Calculated properties

LDA run on Pb3Hg2SeTe4 (R-3m, no. 166) finished: volume of the unit cell (hexagonal axes, Z = 3) = 862.7 Å³
r²SCAN run on Y3ScGa12 (P4/mmm, no. 123) finished: volume of the unit cell (16 atoms) = 297.3 Å³
MACE-MPA-0 (machine-learned potential) run on GdTlSeTe (R3m, no. 160) finished: volume of the unit cell (hexagonal axes, 12 atoms) = 398.0 Å³
HSE run on NbNiGe (I4/mmm, no. 139) finished: volume of the unit cell = 169.5 Å³, number of formula units Z = 4